Compound, Symmetry, Theory, Atomic volume [A^3/atom]
BiCoHf, Pmma, r2SCAN+rVV10, 22
C₁₀H₁₈N₂O₇, Pc, r2SCAN+rVV10, 8